1. Cd₃O₂S [Cc], p-type transport: r2SCAN with spin–orbit coupling (remark: The undoped crystal's own electrons and holes change the coefficient by 10 μV/K or more up to 10¹⁹ per cm³ at 600 K and up to 10²⁰ at 900 K, and the second set's often at heavier doping and lower temperature too. Those values, of which some even have their sign reversed, hang on the gap, and on giving electrons and holes the same relaxation time. r2SCAN usually makes a gap too narrow. HSE06 gives these bands a gap of 1.14 eV) peak relaxation-time-normalized power factor at 300 K with S at least 100 μV K⁻¹ in absolute value 11 ×10¹⁰ W/(m K² s)
2. Cd4TeSeS2 [I-42m], holes: HSE06 with spin–orbit coupling peak relaxation-time-normalized power factor at 300 K with S at least 100 μV K⁻¹ in absolute value 6.8 ×10¹⁰ W/(m K² s), peak relaxation-time-normalized power factor at 600 K with S at least 100 μV K⁻¹ in absolute value 26 ×10¹⁰ W/(m K² s)
3. Ag₂AsAuS₄ [I-4], conduction-band electrons: HSE06 with spin–orbit coupling peak relaxation-time-normalized power factor at 900 K with S at least 100 μV K⁻¹ in absolute value 7.4 ×10¹⁰ W/(m K² s)
4. N₅Si₃Y [P2₁2₁2₁], conduction-band electrons: r2SCAN with spin–orbit coupling maximum S²σ/τ at 300 K 15 ×10¹⁰ W/(m K² s), maximum S²σ/τ at 600 K 16 ×10¹⁰ W/(m K² s)
5. epsilon-Bi2O3 [Pccn], electrons: HSE06 with spin–orbit coupling peak relaxation-time-normalized power factor at 300 K with S at least 100 μV K⁻¹ in absolute value 3.6 ×10¹⁰ W/(m K² s)
6. calcium pyrovanadate [P-1], p-type transport: HSE06 with spin–orbit coupling (remark: The holes are so heavy that they may hop rather than move in bands, which the calculation assumes) maximum S²σ/τ at 300 K 5.2 ×10¹⁰ W/(m K² s), maximum S²σ/τ at 600 K 6.7 ×10¹⁰ W/(m K² s), maximum S²σ/τ at 900 K 7.6 ×10¹⁰ W/(m K² s)
7. Al₂GaO₁₂P₃ [C2], p-type transport: r2SCAN with spin–orbit coupling (remark: The holes are so heavy that they may hop rather than move in bands, which the calculation assumes) maximum S²σ/τ at 600 K 9.2 ×10¹⁰ W/(m K² s), maximum S²σ/τ at 900 K 9.3 ×10¹⁰ W/(m K² s)
8. SeS [C2], electrons: r2SCAN with spin–orbit coupling maximum S²σ/τ at 300 K 17 ×10¹⁰ W/(m K² s), maximum S²σ/τ at 600 K 46 ×10¹⁰ W/(m K² s), maximum S²σ/τ at 900 K 79 ×10¹⁰ W/(m K² s)
9. caesium tellurite [P321], p-type transport: HSE06 with spin–orbit coupling maximum S²σ/τ at 300 K 13 ×10¹⁰ W/(m K² s), maximum S²σ/τ at 600 K 16 ×10¹⁰ W/(m K² s), maximum S²σ/τ at 900 K 15 ×10¹⁰ W/(m K² s)
10. Ba₃Mg₂Sb₄ [C2/m], p-type transport: HSE06 with spin–orbit coupling maximum S²σ/τ at 300 K 4.1 ×10¹⁰ W/(m K² s)
11. H₃NO₆Sr₂ [P-62m], conduction-band electrons: HSE06 with spin–orbit coupling maximum S²σ/τ at 300 K 5.4 ×10¹⁰ W/(m K² s), maximum S²σ/τ at 600 K 10 ×10¹⁰ W/(m K² s), maximum S²σ/τ at 900 K 12 ×10¹⁰ W/(m K² s)
12. Mo₂O₈ScTl [P-3m1], conduction-band electrons: HSE06 with spin–orbit coupling maximum S²σ/τ at 300 K 15 ×10¹⁰ W/(m K² s), maximum S²σ/τ at 600 K 30 ×10¹⁰ W/(m K² s), maximum S²σ/τ at 900 K 41 ×10¹⁰ W/(m K² s)
13. O₈SnTi₃ [Immm], conduction-band electrons: r2SCAN with spin–orbit coupling maximum S²σ/τ at 300 K 12 ×10¹⁰ W/(m K² s), maximum S²σ/τ at 600 K 34 ×10¹⁰ W/(m K² s), maximum S²σ/τ at 900 K 52 ×10¹⁰ W/(m K² s)
14. BiIO₂Sr [Cmcm], p-type transport: r2SCAN with spin–orbit coupling maximum S²σ/τ at 300 K 11 ×10¹⁰ W/(m K² s), maximum S²σ/τ at 600 K 23 ×10¹⁰ W/(m K² s), maximum S²σ/τ at 900 K 32 ×10¹⁰ W/(m K² s)
15. rubidium diuranate [P2₁/c], p-type transport: r2SCAN with spin–orbit coupling maximum S²σ/τ at 300 K 6.5 ×10¹⁰ W/(m K² s), maximum S²σ/τ at 600 K 12 ×10¹⁰ W/(m K² s), maximum S²σ/τ at 900 K 15 ×10¹⁰ W/(m K² s)
16. CdCu₂S₂SiTe₂ [C2], p-type transport: r2SCAN with spin–orbit coupling (remark: The undoped crystal's own electrons and holes change the coefficient by 10 μV/K or more up to 10¹⁸ per cm³ at 900 K, and the second set's often at heavier doping and lower temperature too. Those values hang on the gap, and on giving electrons and holes the same relaxation time. r2SCAN usually makes a gap too narrow. HSE06 gives these bands a gap of 1.55 eV) maximum S²σ/τ at 300 K 17 ×10¹⁰ W/(m K² s), maximum S²σ/τ at 600 K 41 ×10¹⁰ W/(m K² s), maximum S²σ/τ at 900 K 58 ×10¹⁰ W/(m K² s)